{"formula": "AgGa3As2Se2", "sg": "P-4m2", "case": "conduction-band electrons", "xc": "r²SCAN + spin-orbit coupling", "remark": "The undoped crystal's own electrons and holes change the coefficient by 10 μV/K or more up to 10¹⁸ per cm³ at 900 K, and the second set's often at heavier doping and lower temperature too. Those values hang on the gap, and on giving electrons and holes the same relaxation time. r2SCAN usually makes a gap too narrow. HSE06 gives these bands a gap of 0.87 eV", "highest power factor over relaxation time (with a coefficient of at least 100 microvolt per K, 600 K) [×10¹⁰ W/(m K² s)]": 2.7}
{"formula": "CsLi2(NH2)3", "sg": "Cmcm", "case": "free holes", "xc": "r²SCAN + spin-orbit coupling", "highest power factor over relaxation time (300 K) [×10¹⁰ W/(m K² s)]": 7.7, "highest power factor over relaxation time (600 K) [×10¹⁰ W/(m K² s)]": 15, "highest power factor over relaxation time (900 K) [×10¹⁰ W/(m K² s)]": 20}